{"formula": "VCrB₂", "sg": "Amm2", "case": "1 + 1 superlattice", "xc": "r2SCAN meta-GGA", "density of states N(E) averaged over approximately E_F ± 0.4 eV [states/eV per atom]": 0.497}
{"formula": "Ca3Cu7Ga2", "sg": "C2/m", "case": "neutral Cu-on-Ga antisite, 36-atom cell", "xc": "HSE06 hybrid DFT", "density of states N(E) averaged over approximately E_F ± 0.4 eV [states/eV per atom]": 0.378}
{"formula": "MgMn₂Rh₃", "sg": "P4/mmm", "xc": "DFT (PBEsol)", "density of states N(E) averaged over approximately E_F ± 0.4 eV [states/eV per atom]": 0.786, "near-E_F spin polarization [%]": 67.25, "maximum spin magnetic moment on a single atom [μB]": 3.242}
{"formula": "ordered Mo₀.₅W₀.₅Al₅", "sg": "P312", "xc": "r2SCAN meta-GGA", "density of states N(E) averaged over approximately E_F ± 0.4 eV [states/eV per atom]": 0.177, "Hill-averaged shear modulus G_H [GPa]": 108.1, "Hill-averaged Young's modulus [GPa]": 256.6, "C11 [GPa]": 264.2, "C12 [GPa]": 71.93, "C13 [GPa]": 62.91}
{"formula": "ordered Mg₁.₇₅Zn₀.₂₅Sn", "sg": "P4̄3m", "xc": "DFT (PBEsol)", "density of states N(E) averaged over approximately E_F ± 0.4 eV [states/eV per atom]": 0.163, "Hill-averaged shear modulus G_H [GPa]": 22.26, "Hill-averaged Young's modulus [GPa]": 57.25, "C11 [GPa]": 71.67, "C12 [GPa]": 31.01, "C44 [GPa]": 23.65}
{"formula": "TaSn₂PtSe₈", "sg": "P3m1", "xc": "HSE12s", "density of states N(E) averaged over approximately E_F ± 0.4 eV [states/eV per atom]": 0.171}
{"formula": "MnNiO₂", "sg": "Cmmm", "xc": "optB88-vdW", "density of states N(E) averaged over approximately E_F ± 0.4 eV [states/eV per atom]": 0.580, "near-E_F spin polarization [%]": 16.08, "maximum spin magnetic moment on a single atom [μB]": 3.999}
{"formula": "SrMgNiPdSi₂", "sg": "P2/m", "case": "1 + 1 superlattice", "xc": "LAK", "density of states N(E) averaged over approximately E_F ± 0.4 eV [states/eV per atom]": 0.413}
{"formula": "ordered Mg₀.₅Zn₀.₅Zr₂", "sg": "P4/mmm", "xc": "DFT (PBEsol)", "density of states N(E) averaged over approximately E_F ± 0.4 eV [states/eV per atom]": 0.972}
{"formula": "Ti6FeIn2", "sg": "P-62m", "xc": "LAK", "density of states N(E) averaged over approximately E_F ± 0.4 eV [states/eV per atom]": 1.024}
{"formula": "D019 Fe₃Sn", "sg": "P6₃/mmc", "case": "W incorporated on the Fe sublattice (WFe), 1 in 18", "xc": "WC", "density of states N(E) averaged over approximately E_F ± 0.4 eV [states/eV per atom]": 0.746, "near-E_F spin polarization [%]": -16.78, "net spin magnetisation per cell [μB]": 38.77, "maximum spin magnetic moment on a single atom [μB]": 2.370}
{"formula": "LaRh₂B₂N", "sg": "I4/mmm", "case": "neutral La-site vacancy (VLa), 30-atom cell", "xc": "DFT (PBEsol)", "density of states N(E) averaged over approximately E_F ± 0.4 eV [states/eV per atom]": 0.234}
{"formula": "IrSn", "sg": "Pnma", "case": "on the lattice of IrGe", "xc": "DFT (PBEsol)", "density of states N(E) averaged over approximately E_F ± 0.4 eV [states/eV per atom]": 0.499, "maximum phonon frequency at Γ (simulation cell) [cm-1]": 283.9}
{"formula": "Hf10VSnSb4", "sg": "C2", "case": "P substituting for Sb, 1 in 8", "xc": "BEEF-vdW", "density of states N(E) averaged over approximately E_F ± 0.4 eV [states/eV per atom]": 0.820}
{"formula": "Sr₂CuO₃", "sg": "Immm", "xc": "OFR2", "density of states N(E) averaged over approximately E_F ± 0.4 eV [states/eV per atom]": 0.123}
{"formula": "L12 TiPt₃", "sg": "Pm3̄m", "case": "Sn incorporated on the Pt sublattice (SnPt), 1 in 24", "xc": "HSE06 hybrid DFT", "density of states N(E) averaged over approximately E_F ± 0.4 eV [states/eV per atom]": 0.583}
{"formula": "Ba2PdCuN", "sg": "P4/mmm", "case": "As substituting for N, 1 in 6", "xc": "r2SCAN meta-GGA", "density of states N(E) averaged over approximately E_F ± 0.4 eV [states/eV per atom]": 0.245}
{"formula": "Y₄ZnPdAu₂Al₈", "sg": "Cm", "case": "+3% uniaxial strain along [001]", "xc": "mBEEF", "density of states N(E) averaged over approximately E_F ± 0.4 eV [states/eV per atom]": 0.348}
{"formula": "MnCo₂Al", "sg": "Fm3̄m", "xc": "HISS", "density of states N(E) averaged over approximately E_F ± 0.4 eV [states/eV per atom]": 0.271, "near-E_F spin polarization [%]": -13.46, "maximum spin magnetic moment on a single atom [μB]": 4.163}
{"formula": "Ni₂AgIn", "sg": "P6̄m2", "case": "Hg incorporated on the Ag sublattice (HgAg) (site 2 of 3), 1 in 9", "xc": "HSEsol", "density of states N(E) averaged over approximately E_F ± 0.4 eV [states/eV per atom]": 0.455}
{"formula": "Y3Si", "sg": "Pnma", "xc": "HSEsol", "density of states N(E) averaged over approximately E_F ± 0.4 eV [states/eV per atom]": 0.860}
{"formula": "Mn₂CoSi₃", "sg": "Cmmm", "case": "+4.5% uniaxial strain along [100]", "xc": "DFT (PBEsol)", "density of states N(E) averaged over approximately E_F ± 0.4 eV [states/eV per atom]": 0.649, "maximum spin magnetic moment on a single atom [μB]": 1.596, "σ_uniaxial (tensile > 0) [GPa]": 10.36}
{"formula": "BaMgZnGa₂", "sg": "I4̄m2", "case": "Al incorporated on the Ga sublattice (AlGa), 10% Al", "xc": "r2SCAN meta-GGA", "density of states N(E) averaged over approximately E_F ± 0.4 eV [states/eV per atom]": 0.452}
{"formula": "PbO₂", "sg": "Pnma", "case": "Cd incorporated on the Pb sublattice (CdPb), 12.5% Cd", "xc": "HSE06 hybrid DFT", "density of states N(E) averaged over approximately E_F ± 0.4 eV [states/eV per atom]": 0.229}